Calculated properties

With r2SCAN+rVV10, we obtain for Cl2 Li1 Rb1 [Cmcm, #63] a volume of the unit cell of 416.6 Å³ and a number of atoms in the cell of 16.
With HSE06 hybrid DFT, we obtain for cubic perovskite CsCaCl3 [Pm-3m, #221] a unit cell volume of 161.1 Å³ and a number of atoms in the cell of 5.
Calculations on Al2 Ni1 Ru1 [P4/mmm, #123] with PET-MAD-S 1.6 (machine-learned potential) yield a unit-cell volume (Z = 1) of 50.41 Å³.
Calculations on monoclinic ZnWO4 with CHGNet 0.3.0 (machine-learned potential) yield a cell volume V of 138.8 Å³ and a number of formula units Z of 2.
With PBE+U, we obtain for Gd4 Ge6 Zn5 [Cmc21, #36] a unit cell volume of 1244 Å³, a number of atoms in the cell of 60 and a volume per atom of 20.74 Å³.
With r2SCAN meta-GGA, we obtain for Co1 Si3 Y3 [C2/m, #12] a unit cell volume of 552.4 Å³, a number of atoms in the cell of 28 and a volume per atom of 19.73 Å³.
With DFT (PBEsol), we obtain for SrSnF6 [P312] a cell volume V of 138.6 Å³, a number of atoms in the cell of 8 and a volume per atom of 17.33 Å³.
Calculations on F3 K3 N3 O9 Sb1 [Cmc21, #36] with r2SCAN meta-GGA yield a unit cell volume of 1140 Å³ and a number of atoms in the cell of 76.
With vdW-DF-C09, we obtain for As3 Ga2 In1 [R3, #146] a unit cell volume (hexagonal axes) of 905.8 Å³, a number of formula units Z of 6 and a volume per atom of 25.16 Å³.
Calculations on Ag4 Ge1 Se2 Sn1 Te4 [Cm, #8] with DFT (PBEsol) yield a conventional cell volume (24 atoms) of 706.1 Å³.
With DFT (PBEsol), we obtain for rock-salt ZrN [Fm-3m, #225] a unit cell volume (Z = 4) of 94.33 Å³.
Calculations on Ag1 Al2 Cs1 O4 [P-6m2, #187] with r2SCAN meta-GGA yield a cell volume V (8 atoms) of 104.8 Å³.
With MACE-MPA-0 (machine-learned potential), we obtain for Hf1 Nb1 V4 [F-43m, #216] a conventional cell volume of 373.0 Å³ and a number of atoms in the cell of 24.
Calculations on Ca1 N2 [I4/mmm, #139] with MS-B86bl yield a unit cell volume (6 atoms) of 79.77 Å³.
Calculations on Fe2 Np1 [Fd-3m, #227] with r2SCAN-L (remark: doubtful) yield a unit cell volume of 332.2 Å³, a number of formula units Z of 8 and a volume per atom of 13.84 Å³.
Calculations on Cl2 Zn1 [Pnnm, #58] with DFT (PBEsol) yield a unit-cell volume of 121.8 Å³, a number of formula units Z of 2 and a volume per atom of 20.30 Å³.
With r2SCAN meta-GGA, we obtain for delafossite InCuO2 a cell volume (hexagonal axes) of 165.1 Å³, a number of atoms in the cell of 12 and a volume per atom of 13.76 Å³.
With r2SCAN+SOC, we obtain for C2 Ta3 [P-3m1, #164] a unit cell volume of 63.92 Å³ and a number of atoms in the cell of 5.
With PET-MAD-S 1.6 (machine-learned potential), we obtain for Cd3 Mg1 S1 Te3 [Cm, #8] a volume of the conventional unit cell of 511.5 Å³ and a number of formula units Z of 2.
Calculations on MnP-type NiSi with DFT (PBEsol) yield a unit cell volume (8 atoms) of 94.40 Å³.
Calculations on N1 Sc1 Zr3 [Pm-3m, #221] with DFT (PBEsol) yield a unit cell volume of 92.10 Å³, a number of atoms in the cell of 5 and a volume per atom of 18.42 Å³.
With DFT (PBEsol), we obtain for Ag1 Sc1 Te2 [P3m1, #156] a volume of the conventional unit cell of 112.4 Å³ and a number of formula units Z of 1.
With r2SCAN meta-GGA, we obtain for Cu1 Ni2 Zn1 [Fm-3m, #225] a volume of the conventional unit cell of 179.8 Å³, a number of atoms in the cell of 16 and a volume per atom of 11.24 Å³.
With WC, we obtain for Au2 Ca1 S3 Sn1 Te1 [Cm, #8] a conventional cell volume of 416.0 Å³, a number of atoms in the cell of 16 and a volume per atom of 26.00 Å³.
Calculations on Ta3Ru3Pt2 [Pmmm] with r2SCAN meta-GGA yield a cell volume of 123.3 Å³ and a number of atoms in the cell of 8.
Calculations on Zn3Al2Te6 [R3] with MACE-MPA-0 (machine-learned potential) yield a unit cell volume (hexagonal axes) of 1041 Å³ and a number of formula units Z of 3.
Calculations on Ba11 O23 W4 [P1, #1] with r2SCAN meta-GGA yield a unit-cell volume of 1307 Å³, a number of formula units Z of 2 and a volume per atom of 17.20 Å³.
Calculations on Mg4 Pt3 Rh1 [P4/mmm, #123] with r2SCAN meta-GGA yield a unit cell volume of 121.6 Å³ and a number of formula units Z of 1.
Calculations on θ-CuGa2 with r2SCAN meta-GGA yield a unit-cell volume (3 atoms) of 45.51 Å³.
With r2SCAN+SOC, we obtain for Ba3 Y1 [Cmmm, #65] a volume of the unit cell (Z = 2) of 421.5 Å³.
With r2SCAN+rVV10, we obtain for Bi2 Se5 Si1 [P-1, #2] a cell volume V (Z = 4) of 905.6 Å³.
With r2SCAN meta-GGA, we obtain for Mn2 Nb1 W1 [Fm-3m, #225] a volume of the unit cell (Z = 4) of 218.6 Å³.